Calculated properties

| Crystal | Space group | Method | Result |
|---|---|---|---|
| Eu2FeH6 | Fm-3m | DFT (r2SCAN) | unit cell volume (Z = 4) 383.4 Å³; volume per atom 10.65 Å³ |
| YSiH | Cmcm | vdW-DF-cx | unit cell volume (Z = 4) 174.8 Å³; volume per atom 14.57 Å³ |
| GaPO₄ (gallium phosphate) | I4̄ | hybrid DFT (HSE06) | unit cell volume (12 atoms) 185.3 Å³; volume per atom 15.44 Å³ |
| CsKSe | R3̄m | DFT (PBEsol) | unit cell volume (hexagonal axes) 758.4 Å³; number of formula units Z 6; volume per atom 42.13 Å³ |
| α-AgF2 | Pbca | vdW-DF | unit cell volume (Z = 4) 188.3 Å³ |
| AuIn | R-3m | PBE+D3(BJ) | unit cell volume (hexagonal axes, Z = 3) 131.8 Å³ |
| BaRhZn₂ | R3̄m | hybrid DFT (HSE06) | unit cell volume (hexagonal axes) 287.0 Å³; number of formula units Z 3 |
| Au₂Ag₃ | R3̄m | SevenNet-l3i5 (machine-learned potential) | unit cell volume (hexagonal axes, 15 atoms) 270.4 Å³ |
| ScCrCAs | P63mc | DFT (r2SCAN) | unit cell volume 110.6 Å³; number of atoms in the cell 8 |
| Sr₂In₂Al | C2/m | DFT (r2SCAN) | unit cell volume 617.0 Å³; number of atoms in the cell 20; volume per atom 30.85 Å³ |
| SrPt₂SnSb | P2₁/m | DFT (r2SCAN) | unit cell volume (Z = 2) 234.3 Å³; volume per atom 23.43 Å³ |
| SrNbN₃ | Immm | DFT (r2SCAN) | unit cell volume 345.8 Å³; number of atoms in the cell 20 |